Simulation summary

Formula  Symmetry  Case  Method  Remark  Result
SnPb4S4Se  R-3m, No. 166  +1% biaxial strain in the (0001) plane  PET-MAD-S 1.6 (machine-learned potential)  -  lowest optical-branch frequency at the BZ center (negative for an imaginary mode) -28.37 cm⁻¹
C12H12BiCl3N2  P-1, No. 2  -  r2SCAN+rVV10  -  C24 -1.8 GPa; C25 -1.2 GPa; C26 20.8 GPa; C34 -0.5 GPa; C35 1.1 GPa; C36 -3.7 GPa
Cd3ZnS4  P-43m  -  Stillinger-Weber (force field)  -  V/N 24 Å3/atom
Im-3m Cs(110) on R-3m KLaO2(10-14)  -  -  r2SCAN+rVV10 with HSE06 band edges  this method failed a lab check: a barrier's change between two metals on one substrate  n-type barrier height 1.69 eV; p-type barrier height 3.44 eV